DFT results

Formula	Space group	System	Functional	Result	experimental value
Ge3Si7	R3m	+0.75% biaxial strain in the (0001) plane	DFT-HSE06	lowest optical phonon frequency at Γ (imaginary shown as negative) 66.57 cm⁻¹	-
SbO₂F	Cc	native oxygen interstitial	r²SCAN with HSE06 band edges	(2+/0) defect level above the top of the valence band 1.82 eV; (2+/0) defect level below the bottom of the conduction band 1.42 eV	-
C	Fmmm	-	r²SCAN+rVV10	minimum C–C interatomic distance 1.42 Å	-
CuAu6Ge	I4/mmm	-	DFT-r2SCAN	bare intraband plasma frequency ħω_p 6.37 eV; lowest unscreened intraband plasma energy over electric-field directions 5.66 eV; plasmonic quality factor −ε1/ε2 at 633 nm 0.98; total solar absorptance of an opaque surface 26 %; visible light transmittance of a 10 nm film 31 %; width of the hyperbolic frequency range 0.00 eV	-
2H-WS₂	P6₃/mmc	native tungsten interstitial	DD-RSH-CAM	0–0 transition energy for electron capture starting from charge state +2 0.82 eV; mean energy of the phonons coupled to electron capture by a center of charge +2 29 meV	-
Au₁₂Pd₃Cr	P4/mmm	-	DFT-r2SCAN	calculated Eg (with SOC) 0.00 eV	-
CaF2	Pnma	-	DD-RSH-CAM	calculated VBM–CBM gap 13.73 eV	CaF2 (Fm-3m): band gap = 11.8 eV
wurtzite LiCl (213̄0)	-	-	r²SCAN+rVV10	surface energy γ 0.34 J m-2	-